Computed values

| Crystal | Symmetry | Case | Method | Remark | Result |
|---|---|---|---|---|---|
| zinc-blende GeSi | - | $\mathrm{Cu_{Ge}}$, under the most favorable growth conditions for the defect | r²SCAN with HSE06 band edges | further charges may be stable | formation energy at the VBM for charge state 0 2.47 eV; formation energy at the VBM for charge state -1 2.50 eV; formation energy at the VBM for charge state -2 3.33 eV; formation energy at the VBM for charge state -3 4.53 eV |
| ZrW2HfC4 | C2/m | - | DFT (PBEsol) | - | volume per atom 11.2 Å³ per atom |
| YZrFe6B4 | Pmmm | - | r2SCAN meta-GGA | - | total magnetic moment per atom 0.77 μ_B/atom |
| Cl8 Fe1 Ga2 | C2/c | - | r²SCAN+U+rVV10 | - | total magnetic moment per atom 0.00 μ_B/atom |
| 1T-titanium(IV) telluride | P$\bar{3}$m1 | - | Eliashberg theory (on r²SCAN's linear response, with PBEsol's spin-orbit correction) | relaxed again to a volume 9% larger than its try's | Sommerfeld coefficient γ (r2SCAN, SOC-corrected where applicable) 3.68 mJ/(mol K²); anisotropic Eliashberg T$_c$ (r2SCAN, with any spin-orbit correction) 0.0 K; electron-phonon coupling strength 0.30; superconducting critical temperature T$_c$ (isotropic Migdal–Eliashberg, r2SCAN, with any spin–orbit coupling correction) 0.0 K |
| Ag1 P1 S4 | P$\bar{1}$ | - | rev-vdW-DF2 | - | formation energy per atom -0.08 eV/atom |
| F10 O1 Sb2 Tl2 | P2/c | - | r2SCAN meta-GGA | - | main component V$_{zz}$ of the EFG tensor at Tl -3.54 ×10²¹ V/m²; η$_Q$(Tl) 0.94; main component V$_{zz}$ of the EFG tensor at Sb -6.70 ×10²¹ V/m²; η$_Q$(Sb) 0.36; Sb NQCC (absolute value) 87.9 MHz; position of the highest-frequency peak in the antimony NQR spectrum 25.7 MHz |
| magnesiotaaffeite-2N'2S (Mg$_3$BeAl$_8$O$_{16}$) | - | at T = 300 K | r2SCAN meta-GGA | - | cutoff frequency for 50% of the phonon heat transport in 100 nm grains 144 cm-1; cutoff frequency for 90% of the phonon heat transport in 100 nm grains 274 cm-1 |
| VNiCuZn | P4mm | - | r2SCAN meta-GGA | - | shear modulus G 67.5 GPa; Young's modulus 177 GPa; Poisson's ratio ν 0.31; density 8.18 g/cm³; hydrostatic bulk modulus 158 GPa; A$_U$ 1.9 |
| C$_6$H$_{14}$O$_6$ | P2$_1$ | - | r²SCAN+rVV10 | - | spontaneous electric polarisation (P$_s$) 20.8 μC cm⁻²; upper limit of the energy barrier to polarisation reversal 35.3 meV/atom; upper bound on the polar well depth 33.6 meV/atom; upper bound on the ideal switching field 111 MV/cm; energy difference ΔE (non-polar reference minus polar structure) 33.6 meV/atom |
| Mn3 N1 Pt1 | P$\bar{4}$m2 | $\mathrm{V_{Mn}}^{0}$ (site 1 of 2), supercell of 40 atoms | r2SCAN meta-GGA | - | mean outward relaxation of the nearest neighbours around the defect 0.049 angstrom; maximum displacement of a host atom from its unrelaxed position 0.157 angstrom |
| Cl6 Cs2 Ge1 Zn1 | Fm$\bar{3}$m | - | vdW-DF3-opt1 | - | hole effective mass (harmonic mean over directions) 0.627 m_e |